[DFT (r2SCAN)] Cu1 Pd1 Te4 [P2/m, no. 10]: energy above the convex hull = 32 meV atom⁻¹, E_coh = 3.01 eV/atom, density of states at the Fermi energy = 0.46 per eV per atom, band value of the electronic specific heat coefficient = 6.48 mJ/(mol K²), ρ = 7.66 g/cc, formation energy with SOC = -0.162 eV/atom
[r2SCAN+rVV10] Bi2 Se2 Te1 [R3m, no. 160]: heat capacity at 50 K and constant volume = 71.0 J/(mol K), heat capacity at 100 K and constant volume = 105.5 J/(mol K), heat capacity at 200 K and constant volume = 119.5 J/(mol K), heat capacity at 298 K and constant volume = 122.0 J/(mol K), heat capacity at 600 K and constant volume = 124.0 J/(mol K), heat capacity at 1000 K and constant volume = 124.5 J/(mol K)
[DFT (r2SCAN)] B4 Cu1 O10 Sc2 [P21/c, no. 14]: heat capacity at 50 K and constant volume = 15 J/(mol K), heat capacity at 100 K and constant volume = 66 J/(mol K), heat capacity at 200 K and constant volume = 167 J/(mol K), heat capacity at 298 K and constant volume = 243 J/(mol K), heat capacity at 600 K and constant volume = 354 J/(mol K), heat capacity at 1000 K and constant volume = 396 J/(mol K)
[DFT (r2SCAN)] Hf1 Mo2 Nb1 [Fm-3m, no. 225]: energy above the convex hull = 111 meV atom⁻¹, E_coh = 6.04 eV/atom, density of states at the Fermi energy = 1.11 per eV per atom, band value of the electronic specific heat coefficient = 10.48 mJ/(mol K²), ρ = 11.1 g/cc, formation energy with SOC = -0.033 eV/atom
[DFT (r2SCAN)] Gd1 Sn2 Zn1 [P4/nmm, no. 129]: lattice vibrational entropy at 50 K = 32.4 J/(mol K), lattice vibrational entropy at 100 K = 79.2 J/(mol K), lattice vibrational entropy at 200 K = 141.2 J/(mol K), lattice vibrational entropy at 298 K = 179.6 J/(mol K), lattice vibrational entropy at 600 K = 248.4 J/(mol K), lattice vibrational entropy at 1000 K = 299.2 J/(mol K)
[DFT (r2SCAN)] B6C [R-3m]: heat capacity at 50 K and constant volume = 0.7 J/(mol K), heat capacity at 100 K and constant volume = 7.0 J/(mol K), heat capacity at 200 K and constant volume = 39.2 J/(mol K), heat capacity at 298 K and constant volume = 74.9 J/(mol K), heat capacity at 600 K and constant volume = 135.1 J/(mol K), heat capacity at 1000 K and constant volume = 158.2 J/(mol K)
[DFT (r2SCAN)] Cu1 Ni9 V2 [P4/mmm, no. 123]: energy above the convex hull = 10 meV atom⁻¹, E_coh = 4.73 eV/atom, density of states at the Fermi energy = 0.51 per eV per atom, band value of the electronic specific heat coefficient = 14.4 mJ/(mol K²), ρ = 8.90 g/cc
[r2SCAN+U] selenate jarosite RbFe3(SeO4)2(OH)6: lattice vibrational entropy at 50 K = 31 J/(mol K), lattice vibrational entropy at 100 K = 112 J/(mol K), lattice vibrational entropy at 200 K = 283 J/(mol K), lattice vibrational entropy at 298 K = 434 J/(mol K), lattice vibrational entropy at 600 K = 770 J/(mol K), lattice vibrational entropy at 1000 K = 1056 J/(mol K)
[PET-OMAD-S (machine-learned potential)] MgSe (magnesium selenide) [R3m, no. 160]: lowest optical phonon frequency at Γ (imaginary shown as negative) = 36.73 cm^-1, mean coefficient of linear thermal expansion at T = 300 K = 3.280 ppm/°C, Grüneisen parameter at 300 K = 0.306, isobaric heat capacity at 300 K = 46.24 J/(mol K), absolute entropy at 298.15 K = 68.34 J/(mol K); vs experimental value: MgSe (phase not stated): standard entropy 62.8 J/(mol K) (298 K); MgSe (rock salt, Fm-3m): heat capacity 47.98 J/(mol K) (298 K)
[a learned potential, harmonic, on a structure that the potential relaxed and DFT didn't] SrZn2Sb2 [P-3m1]: ω_upper/ω_lower of the lowest phonon gap (MLIP, 1 if none) = 1, E_ZP (ML potential) = 21.7 meV atom⁻¹, vibrational entropy at 298 K from a machine-learning potential = 210.0 J/(mol K)
[PBEsol+DMFT] Co3 Fe1 Ni2 [Amm2, no. 38]: electronic heat capacity coefficient = 97.32 mJ/(mol K²)
[DFT (r2SCAN)] Au4 Ge3 La2 Sn1 [P-4m2, no. 115]: energy above the convex hull = 7 meV atom⁻¹, E_coh = 4.29 eV/atom, density of states at the Fermi energy = 0.38 per eV per atom, band value of the electronic specific heat coefficient = 8.9 mJ/(mol K²), ρ = 10.63 g/cc, formation energy with SOC = -0.661 eV/atom